First-principles data

Calculations on ZrTaN3 (#62) (double counting: following, bands: pbesol, kelvin: 600) with PBEsol+DMFT at 600 K yield a magnetic-ion share of the DMFT DOS at the gap edge where that share is smaller (0 if gapless or if a wide band sets the gap) of 0.00 %.
With r2SCAN+rVV10, we obtain for ScP2S6 (#146) (at 300 K) a median velocity of phonons carrying heat along the worst-conducting direction of 1.8 km/s and a median heat-carrier lifetime in the least thermally conductive direction of 20 ps.
Calculations on Ni5ZnS (#123) with HSE06 yield a calculated band gap Eg of 0.0 eV.
Calculations on Pd substituting for Sn in SnS2 (I41/amd) (1 in 8) with PBEsol yield a calculated largest eigenvalue gap in the neighborhood of the Fermi level of 1.000 eV and a calculated energy gap between occupied and unoccupied states of 1.000 eV. Experimentally, undoped SnS2 (P-3m1) has a band gap of 2.17 eV.
With r2SCAN, we obtain for zeta-MnZn13 an average QTAIM atomic volume of Mn of 12.0 Å3 and an average QTAIM atomic volume of Zn of 14.6 Å3.
With r2SCAN, we obtain for MgCu5Zn2 (#123) a distance between nearest copper atoms of 2.49 Å, a nearest-neighbour Cu–Zn distance of 2.49 Å and a nearest-neighbour Mg–Cu distance of 2.61 Å.
Calculations on BaAu2SiS4 (#20) with r2SCAN yield an E_f of -1.0 eV/atom.
Calculations on BiOF (Pbcm) with r2SCAN yield a ratio of bulk modulus to shear modulus of 1.98, a vl of 3.32 km/s, a S-wave velocity VS of 1.83 km/s, a mean sound velocity vm of 2.04 km/s, a characteristic Debye temperature Θ of 247 K and a theoretical minimum κL of 0.65 W/(m K).
With r2SCAN+rVV10, we obtain for In(110) [I4/mmm] on TmMg(100) [Pm-3m] a work of interfacial separation of 2.33 J m-2, a minimum atom–atom distance between film and substrate of 3.02 Å and a contact potential difference (CPD) of 0.933 eV.
Calculations on ZrSi2-type HfSi2 with r2SCAN yield an E_f of -0.6 eV/atom.
Calculations on Ba2Pt4ZnGe3 (P-4m2) with r2SCAN yield an E_f of -0.8 eV/atom.
With r2SCAN+rVV10, we obtain for the 121Sb Mössbauer spectrum of Na3Cr2SbTe6 (C2/m) an antimony isomer shift referenced to InSb of -6.84 mm/s, a nuclear quadrupole coupling constant of antimony of -0.51 mm/s, a zz component of the Sb electric-field-gradient tensor in its principal axis system of 1.17 ×10²¹ V/m² and an EFG asymmetry (Sb) of 0.32.
With r2SCAN+rVV10, we obtain for RbCrP2Se7 (#5) a TN of 12 K, a mean-field ordering temperature of 20 K, a Weiss temperature θW of -25 K, a magnon energy bandwidth of 5.1 meV and a highest magnon speed of 3.0 km/s.
Calculations on TaAg2 (#181) with r2SCAN yield an E_f of 0.6 eV/atom.
Calculations on ordered GaAs0.25Sb0.75 (#115) with r2SCAN yield a calculated minimum direct band gap of 0.304 eV. Experiment gives GaAs0.25Sb0.75 (alloy, F-43m) a band gap of 0.68 eV (polycrystal, 300 K, optical).
With r2SCAN, we obtain for ordered MnFe2Ge0.25Si0.75 (#166) a max. atomic-sphere spin moment ms of 2.80 μ_B.
Calculations on YScB4 (#71) with HSE06 yield an electronic DOS in a window of about ±0.2 eV centered on the Fermi energy of 0.238 states/eV per atom.
Calculations on NaCrP2S6 (#14) with HSE06 yield a calculated minimum vertical gap between the valence and conduction bands of 2.86 eV.
With PBEsol, we obtain for KMoCl6 (#148) a lowest optical-branch frequency at the BZ center (negative for an imaginary mode) of 43.41 1/cm.
Calculations on C10H12O3 (#4) with HSE06 yield a calculated minimum vertical gap between the valence and conduction bands of 5.33 eV and a calculated electronic band gap Eg with SOC included of 5.12 eV.
With r2SCAN+rVV10, we obtain for V2S3Se (Pm) a lowest optical-branch frequency at the BZ center (negative for an imaginary mode) of 98.29 1/cm.
With r2SCAN, we obtain for CsNi2P2 (I4/mmm) a magnetic moment of 0.0 Bohr magnetons per atom.
Calculations on Sc3WB7 (#63) with r2SCAN yield a ρ × λ (worst axis) of 75.8 ×10⁻¹⁶ Ω m².
Calculations on NbSiSb (#129) with r2SCAN+SOC (remark: doubtful: it includes the strain energy of another functional's geometry) yield an E_f of -0.5 eV/atom.